DFT results

V$_{2}$CdO$_{4}$ [Fd-3m] / GGA-PBEsol (remark: not the ground state) / formation energy: -1.92 eV atom⁻¹
C8H10Br2MnN4O2 [C2/c] / r2SCAN+rVV10 / frequency of the highest phonon mode: 3661 1/cm / highest longitudinal-optic mode frequency at the Brillouin zone centre: 3661 1/cm / phonon band center: 1018 1/cm / Debye temperature from the mean phonon frequency: 1953 K / maximum phonon gap width Δω$_{max}$: 1522 1/cm / zero-point vibrational energy: 189.4 meV/atom